Task: estimate the r2SCAN result for La2IrCu2 (space group C2/m, no. 12).
Answer: E_hull 49 meV atom⁻¹, cohesive energy 4.95 eV/atom, D(E_F) 0.68 per eV per atom, bare linear specific-heat coefficient γ_b 8.00 mJ/(mol K²), ρ_calc 8.66 g/cm3 and formation energy with SOC -0.388 eV/atom

Task: estimate the r2SCAN result for PdSn3 with Zn on 1 of 8 Pd sites.
Answer: volume change on formation from the elements -4.84 %, enthalpy of formation from the elements -0.250 eV/atom and energy relative to competing phases 0.026 eV/atom

Q: What does r2SCAN give for Cu3GaGe (space group Pmmn, no. 59)?
A: The E_hull is 89 meV atom⁻¹, the cohesive energy is 3.67 eV/atom, the D(E_F) is 0.26 per eV per atom, the bare linear specific-heat coefficient γ_b is 3.10 mJ/(mol K²) and the ρ_calc is 8.04 g/cm3.

Task: estimate the r2SCAN result for Y4IrAl3 (space group Pmm2).
Answer: E_hull 68 meV atom⁻¹, cohesive energy 4.88 eV/atom, D(E_F) 0.73 per eV per atom, bare linear specific-heat coefficient γ_b 13.68 mJ/(mol K²), ρ_calc 5.44 g/cm3 and formation energy with SOC -0.582 eV/atom

Q: What does r2SCAN+rVV10 give for La4Sb2PS (space group P2/m, no. 10)?
A: The E_hull is 44 meV atom⁻¹, the cohesive energy is 5.46 eV/atom, the D(E_F) is 0.30 per eV per atom, the bare linear specific-heat coefficient γ_b is 5.68 mJ/(mol K²), the ρ_calc is 5.88 g/cm3 and the formation energy with SOC is -1.818 eV/atom.

Task: estimate the r2SCAN result for GdCu4Tl (space group F-43m, no. 216).
Answer: E_hull 8 meV atom⁻¹, cohesive energy 3.78 eV/atom, D(E_F) 0.01 per eV per atom, bare linear specific-heat coefficient γ_b 0.12 mJ/(mol K²) and ρ_calc 10.77 g/cm3

Task: estimate the r2SCAN+rVV10 result for Y8Sn3AsTe4 (space group R-3m, no. 166).
Answer: E_hull 11 meV atom⁻¹, cohesive energy 5.05 eV/atom, D(E_F) 0.20 per eV per atom, bare linear specific-heat coefficient γ_b 7.5 mJ/(mol K²), ρ_calc 5.90 g/cm3 and formation energy with SOC -1.409 eV/atom

Task: estimate the PET-OMat, harmonic, on a structure that the potential relaxed and DFT didn't result for Mg2Ti3 (space group C2/m, no. 12).
Answer: ω_upper/ω_lower of the lowest phonon gap (MLIP, 1 if none) 1, ZPE (MLIP) 32.4 meV atom⁻¹ and vibrational entropy at 298 K by a learned potential 157.5 J/(mol K)

Q: What does r2SCAN give for AuGa2 (space group Fm-3m, no. 225)?
A: The entropy of lattice vibrations at 50 K is 21.3 J/(mol K), the entropy of lattice vibrations at 100 K is 53.4 J/(mol K), the entropy of lattice vibrations at 200 K is 98.4 J/(mol K), the entropy of lattice vibrations at 298 K is 126.9 J/(mol K), the entropy of lattice vibrations at 600 K is 178.2 J/(mol K) and the entropy of lattice vibrations at 1000 K is 216.3 J/(mol K).

Task: estimate the r2SCAN result for La2RhIn8 (space group P4/mmm, no. 123).
Answer: entropy of lattice vibrations at 50 K 84 J/(mol K), entropy of lattice vibrations at 100 K 214 J/(mol K), entropy of lattice vibrations at 200 K 386 J/(mol K), entropy of lattice vibrations at 298 K 492 J/(mol K), entropy of lattice vibrations at 600 K 681 J/(mol K) and entropy of lattice vibrations at 1000 K 821 J/(mol K)

Q: What does r2SCAN give for Li2PaWO6 (space group P-1)?
A: The E_hull is 103 meV atom⁻¹, the cohesive energy is 6.24 eV/atom, the D(E_F) is 0.05 per eV per atom, the bare linear specific-heat coefficient γ_b is 1.3 mJ/(mol K²), the ρ_calc is 7.43 g/cm3 and the formation energy with SOC is -2.796 eV/atom.

Q: What does PBEsol+DMFT give for Ti6CuTe2 (space group P-62m)?
A: The Sommerfeld coefficient γ is 15.075 mJ/(mol K²).